Simulation summary

r2SCAN+U run on Ca2V(HPO4)2(PO4)·H2O (No. 15) finished: molecular-field ordering temperature = 3.7 K, ΘCW = 3.7 K, bandwidth of spin-wave excitations = 1.9 meV
r2SCAN+U run on Fe4OF6 (P-1) finished: molecular-field ordering temperature = 83 K, ΘCW = -152 K, bandwidth of spin-wave excitations = 13 meV, spin-wave velocity along the fastest direction = 3.9 km/s, slowest spin-wave velocity vsw = 0.39 km/s